{"formula": "Ni2Mo3Cl14", "sg": "P1", "xc": "r²SCAN+U+rVV10", "E_f [eV per atom]": -1.16}
{"formula": "tetragonal ordered Zn0.5Cd0.5Se", "sg": "P4/mmm", "xc": "r²SCAN", "E_f [eV per atom]": -0.55}
{"formula": "K2CuMnCl6", "sg": "I4/mmm", "xc": "r²SCAN+U", "E_f [eV per atom]": -1.61}
{"formula": "orthorhombic Sr3Al2N4", "sg": "Pnna", "xc": "r²SCAN", "E_f [eV per atom]": -1.21}
{"formula": "cubic CePd2In", "sg": "Fm-3m", "xc": "optPBE-vdW", "E_f [eV per atom]": -0.68}
{"formula": "cubic MgZrAgAu", "sg": "F-43m", "xc": "r²SCAN", "E_f [eV per atom]": -0.41}
{"formula": "triclinic Ag2CuPO4", "sg": "P1", "xc": "r²SCAN+rVV10", "E_f [eV per atom]": -1.27}
{"formula": "YbPtGe2", "sg": "Immm", "xc": "r²SCAN", "E_f [eV per atom]": -0.85}
{"formula": "trigonal V3AuC2", "sg": "P-3m1", "xc": "r²SCAN", "E_f [eV per atom]": -0.51}
{"formula": "monoclinic YPdAl11", "sg": "C2/m", "xc": "r²SCAN", "E_f [eV per atom]": -0.24}
{"formula": "Mn5Ta", "sg": "P-62m", "xc": "r²SCAN", "E_f [eV per atom]": 0.09}
{"formula": "trigonal Sc3Ni5Cu7Cd3", "sg": "P3m1", "xc": "r²SCAN", "E_f [eV per atom]": -0.28}